Crystal	Theory	Remark	Result
glassy La–Al–Si–O (26.6 at.% La, 8.2 at.% Al, 4.3 at.% Si and 60.9 at.% O)	r2SCAN meta-GGA	a learned potential made the glass	static relative permittivity εr 19.483
glassy Zr–Ba–O (30.1 at.% Zr, 4.9 at.% Ba and 65 at.% O)	r2SCAN meta-GGA	a learned potential made the glass	static relative permittivity εr 20.111
amorphous Al55B25Si20 oxide	r2SCAN meta-GGA	a learned potential made the glass	static relative permittivity εr 5.845
amorphous Hf66Si34 oxide	r2SCAN meta-GGA	a learned potential made the glass	static relative permittivity εr 11.991
amorphous Ta67Ti13Ge12Hf8 oxide	r2SCAN meta-GGA	a learned potential made the glass	static relative permittivity εr 19.085
amorphous Sb7Ge5Se88	r2SCAN meta-GGA	a learned potential made the glass	static relative permittivity εr 11.079
glassy GeTeS (atomic ratio Ge:Te:S = 24:26:50)	r2SCAN+rVV10	a learned potential made the glass	total static dielectric constant 8.99
glassy Si–B–O–N (20.1 at.% Si, 18.5 at.% B, 48.5 at.% O and 12.9 at.% N)	r2SCAN meta-GGA	a learned potential made the glass	static relative permittivity εr 4.044